## Ti2Cu in I4/mcm
DFT (PBE) results
unit cell volume: 187.6 Å³
number of formula units Z: 4

## Sn7ZnO8 in I4mm
MACE-MPA-0+D3(BJ) (machine-learned potential) results
unit cell volume: 566.5 Å³
number of formula units Z: 2
volume per atom: 17.70 Å³

## brookite TiO2
GFN1-xTB (tight binding) results
unit cell volume: 230.4 Å³
number of formula units Z: 8
volume per atom: 9.598 Å³

## YScSn in Pnma
DFT (r2SCAN) results
unit cell volume: 318.7 Å³
number of formula units Z: 4
volume per atom: 26.56 Å³